At the DFT-r2SCAN level, ordered RhGa$_{0.8}$Al$_{0.2}$ (space group P4/mmm, #123) shows a unscreened plasma energy of free electrons of 4.84 eV, a least unscreened plasma energy over polarisations of 4.53 eV, a lowest plasmon of 19.50 eV, a sunlight absorbed by an opaque piece of 48 %, a daylight through a 10 nm film of 29 % and a width of hyperbolic range of 0.00 eV.
At the DFT-r2SCAN level, Sc$_4$Mg$_3$Pt (space group P4/mmm, #123) shows a unscreened plasma energy of free electrons of 3.34 eV, a least unscreened plasma energy over polarisations of 3.15 eV, a lowest plasmon of 12.01 eV, a plasmonic quality −ε1/ε2 at 633 nm of 0.26, a sunlight absorbed by an opaque piece of 42 % and a daylight through a 10 nm film of 33 %.
According to DFT-r2SCAN, Sr3InAlSn2 (space group Imm2) has a unscreened plasma energy of free electrons of 2.35 eV, a least unscreened plasma energy over polarisations of 1.00 eV, a lowest plasmon of 0.64 eV, an interband onset of 0.62 eV, a width of clear window above plasmon of 0.00 eV and a sunlight absorbed by an opaque piece of 57 %.
At the DFT-r2SCAN level, PdPtCuSn (space group F$\bar{4}$3m, #216) shows a unscreened plasma energy of free electrons of 7.62 eV, a lowest plasmon of 13.10 eV, a plasmonic quality −ε1/ε2 at 633 nm of 0.77, a sunlight absorbed by an opaque piece of 30 %, a daylight through a 10 nm film of 48 % and a mean interband ε2 from 800 to 2500 nm of 8.9.
At the DFT-r2SCAN level, LaZn$_2$Ge (space group P4/mmm, #123) shows a unscreened plasma energy of free electrons of 5.33 eV, a least unscreened plasma energy over polarisations of 5.23 eV, a lowest plasmon of 13.45 eV, a plasmonic quality −ε1/ε2 at 633 nm of 0.67, a sunlight absorbed by an opaque piece of 31 % and a daylight through a 10 nm film of 23 %.
At the DFT-r2SCAN level, Sr$_2$LaSi$_4$ (space group Immm, #71) shows a unscreened plasma energy of free electrons of 3.23 eV, a least unscreened plasma energy over polarisations of 2.34 eV, a lowest plasmon of 13.06 eV, a sunlight absorbed by an opaque piece of 52 %, a daylight through a 10 nm film of 47 % and a width of hyperbolic range of 0.00 eV.
At the DFT-r2SCAN level, LaSc2Ga6 (space group P6/mmm) shows a unscreened plasma energy of free electrons of 4.06 eV, a least unscreened plasma energy over polarisations of 3.61 eV, a lowest plasmon of 13.80 eV, a sunlight absorbed by an opaque piece of 48 %, a daylight through a 10 nm film of 25 % and a width of hyperbolic range of 0.00 eV.
At the DFT-r2SCAN level, Ca$_8$RhZn$_2$ (space group C2/m, #12) shows a unscreened plasma energy of free electrons of 2.55 eV, a least unscreened plasma energy over polarisations of 2.37 eV, a lowest plasmon of 9.83 eV, a plasmonic quality −ε1/ε2 at 633 nm of 0.66, a sunlight absorbed by an opaque piece of 37 % and a daylight through a 10 nm film of 43 %.